First-principles data

monoclinic ZrO2 [P21/c], Al on Zr's site next to Al on Zr's site by DFT-r2SCAN => transition level ε(0/2-) measured from the VBM 1.05 eV
MgHg2S3 [Cmc21], S vacancy, site 8b at 0.16 0.33 0.88 by DFT-HSE06 => transition level ε(2+/0) measured from the VBM 1.19 eV, transition level ε(2+/0) measured down from the CBM 0.56 eV
2H-molybdenum disulfide, pair made of a Se-on-S substitution and the S vacancy by DFT-HSE06 (remark: Se_S–v_S(-1) has its parts in two layers; at or just beyond a band edge in HSE06) => transition level ε(-/2-) measured from the VBM 1.47 eV, transition level ε(-/2-) measured down from the CBM -0.03 eV
aluminum nitride, pair made of a Si-on-Al substitution and the N self-interstitial by PBE0 (remark: the host may rearrange around Si_Al–N_i(-2)) => transition level ε(0/2-) measured from the VBM 5.01 eV
a-Sn₃₃.₃₃O₆₆.₆₇ (at.%), Cl interstitial, averaged over sites by DFT-HSE06 (remark: this method failed its lab check; a learned potential made the glass; often metastable) => transition level ε(+/0) measured from the VBM 2.41 eV, transition level ε(+/0) measured down from the CBM -0.10 eV
Mg₂Ti₃O₈ [P6₃mc], Mn-on-Mg substitution, 2b site (1/3, 2/3, 0.39) by r2SCAN with HSE06 band edges => transition level ε(2+/+) measured from the VBM 2.92 eV, transition level ε(2+/+) measured down from the CBM 1.47 eV
Y₂ScN₃ [P3̄m1], Zr-on-Y substitution by DD-RSH-CAM (remark: further charges may be stable) => transition level ε(+/0) measured from the VBM 0.99 eV, transition level ε(+/0) measured down from the CBM 0.00 eV
chalcopyrite AgInSe2 [I-42d], interstitial H by DFT-HSE06 => transition level ε(+/0) measured from the VBM 0.92 eV, transition level ε(+/0) measured down from the CBM 0.01 eV
magnesium fluoride [Pbcn], F self-interstitial by DFT-HSE06 => transition level ε(+/0) measured from the VBM 1.00 eV, transition level ε(+/0) measured down from the CBM 8.67 eV, transition level ε(0/-) measured from the VBM 2.94 eV, transition level ε(0/-) measured down from the CBM 6.72 eV
tetragonal tin monoxide, pair made of a Ga-on-Sn substitution and a Ga-on-Sn substitution by DFT-HSE06 => transition level ε(2+/0) measured from the VBM 0.26 eV, transition level ε(2+/0) measured down from the CBM 0.35 eV, transition level ε(0/2-) measured from the VBM 0.60 eV, transition level ε(0/2-) measured down from the CBM 0.01 eV
scheelite-type SrMoO4 [I41/a], N on O's site by DFT-HSE06 (remark: further charges may be stable) => transition level ε(0/-) measured from the VBM 2.40 eV, transition level ε(0/-) measured down from the CBM 2.85 eV
Cu₆NbVTe₈ [P4̄2m], Te vacancy, Wyckoff 4n, x = 0.25, y = 0.25, z = 0.37 by DFT-HSE06 (remark: further charges may be stable) => transition level ε(+/0) measured from the VBM 0.82 eV, transition level ε(+/0) measured down from the CBM 0.53 eV
BiScO₄ [Cmmm], Bi self-interstitial by DFT-HSE06 (remark: further charges may be stable) => transition level ε(+/0) measured from the VBM 1.74 eV, transition level ε(+/0) measured down from the CBM 0.01 eV
hafnium oxide [Pca2₁], pair made of a La-on-Hf substitution and a Zr-on-Hf substitution by DFT-HSE06 (remark: the host may rearrange around La_Hf–Zr_Hf(+1); the host may rearrange around La_Hf–Zr_Hf(+2)) => transition level ε(2+/+) measured from the VBM 0.40 eV, transition level ε(2+/+) measured down from the CBM 5.68 eV
TlNdS₂ [R3̄m], Mg-on-Nd substitution by DFT-HSE06 (remark: 4f levels left out) => transition level ε(0/-) measured from the VBM 0.00 eV, transition level ε(0/-) measured down from the CBM 2.16 eV
Sr3Ge2B6O16 [P-1], Al on Ge's site by DFT-HSE06 (remark: further charges may be stable) => transition level ε(0/-) measured from the VBM 0.78 eV, transition level ε(0/-) measured down from the CBM 5.82 eV
AgIn₂SbTe₂ [Cmc2₁], N-on-Te substitution by r2SCAN+rVV10 with HSE06 band edges => transition level ε(0/-) measured from the VBM 0.07 eV, transition level ε(0/-) measured down from the CBM 0.40 eV
DyBi₂O₄I [P4/mmm], Bi vacancy by DFT-HSE06 (remark: 4f levels left out) => transition level ε(+/0) measured from the VBM 0.47 eV, transition level ε(+/0) measured down from the CBM 1.70 eV, transition level ε(0/3-) measured from the VBM 0.58 eV, transition level ε(0/3-) measured down from the CBM 1.59 eV
Pb4Zr3TiO12 [P1], Tl on Pb's site, site 1a at 0.24 0.5 0.74 by DFT-HSE06 => transition level ε(+/-) measured from the VBM 0.83 eV, transition level ε(+/-) measured down from the CBM 3.14 eV
calcium gallate [Pna2₁], Ca-on-Ga antisite defect, site at 0.15 0.24 0.35, multiplicity 4, Wyckoff letter a by DFT-HSE06 => transition level ε(3+/2+) measured from the VBM 1.15 eV, transition level ε(3+/2+) measured down from the CBM 3.72 eV
β-silicon nitride, N vacancy by DFT-r2SCAN => transition level ε(3+/+) measured from the VBM -0.11 eV, transition level ε(+/0) measured from the VBM 2.21 eV, transition level ε(0/-) measured from the VBM 2.47 eV, transition level ε(-/2-) measured from the VBM 4.34 eV, transition level ε(2-/3-) measured from the VBM 4.84 eV
Cs₂Ba₃Cu₂Sb₂S₁₀ [C2/m], F-on-S substitution, 8j, frac. coords. 0.17 0.26 0.23 by r2SCAN+rVV10 with HSE06 band edges => transition level ε(+/-) measured from the VBM 0.86 eV, transition level ε(+/-) measured down from the CBM 1.55 eV, transition level ε(-/2-) measured from the VBM 1.58 eV, transition level ε(-/2-) measured down from the CBM 0.83 eV, transition level ε(2-/3-) measured from the VBM 1.73 eV, transition level ε(2-/3-) measured down from the CBM 0.68 eV
calcium zinc oxysulfide [P6₃mc], O vacancy by DD-RSH-CAM (remark: further charges may be stable) => transition level ε(2+/+) measured from the VBM 2.11 eV, transition level ε(2+/+) measured down from the CBM 2.86 eV, transition level ε(+/0) measured from the VBM 2.56 eV, transition level ε(+/0) measured down from the CBM 2.41 eV
Nb₂SiTe₄ [P2₁/c], Nb vacancy, 4e (0.35, 0.71, 0.25) by r2SCAN+rVV10 with HSE06 band edges => transition level ε(0/-) measured from the VBM 0.04 eV, transition level ε(0/-) measured down from the CBM 0.33 eV
Bi2Pt2O7 [Fd-3m], interstitial H by DFT-HSE06 => transition level ε(+/0) measured from the VBM 1.59 eV, transition level ε(+/0) measured down from the CBM 0.50 eV
barium diselenide [C2/c], Se vacancy by DD-RSH-CAM => transition level ε(0/2-) measured from the VBM 1.65 eV, transition level ε(0/2-) measured down from the CBM 0.34 eV
KAgO [I4/mmm], O self-interstitial by r2SCAN with HSE06 band edges => transition level ε(0/-) measured from the VBM 1.17 eV, transition level ε(0/-) measured down from the CBM 1.77 eV
Ca₆Bi₂AsP [P2₁/c], Co-on-Ca substitution, 4e (0.14, 0.04, 0.25) by r2SCAN+rVV10 with HSE06 band edges => transition level ε(2+/+) measured from the VBM 0.06 eV, transition level ε(2+/+) measured down from the CBM 1.31 eV, transition level ε(+/0) measured from the VBM 0.24 eV, transition level ε(+/0) measured down from the CBM 1.13 eV, transition level ε(0/-) measured from the VBM 1.04 eV, transition level ε(0/-) measured down from the CBM 0.33 eV
Bi₂TeO₆ [P2₁/c], Te self-interstitial by DFT-HSE06 (remark: further charges may be stable) => transition level ε(0/2-) measured from the VBM 3.52 eV, transition level ε(0/2-) measured down from the CBM 1.40 eV
weberite-type Y₃TaO₇ [C222₁], Mg-on-Y substitution, 8c (0.23, 0.27, 0.26) by r2SCAN with HSE06 band edges (remark: further charges may be stable) => transition level ε(3+/2+) measured from the VBM 0.55 eV, transition level ε(3+/2+) measured down from the CBM 4.59 eV, transition level ε(2+/+) measured from the VBM 0.99 eV, transition level ε(2+/+) measured down from the CBM 4.15 eV, transition level ε(+/-) measured from the VBM 1.06 eV, transition level ε(+/-) measured down from the CBM 4.09 eV
Cs₂Rb₃Br₅ [C2/m], H interstitial by DD-RSH-CAM => transition level ε(+/-) measured from the VBM 4.75 eV, transition level ε(+/-) measured down from the CBM 2.67 eV
silicon, pair made of a B substitutional and a Se substitutional by DFT-HSE06 (remark: at or just beyond a band edge in HSE06) => transition level ε(0/-) measured from the VBM 1.19 eV, transition level ε(0/-) measured down from the CBM -0.04 eV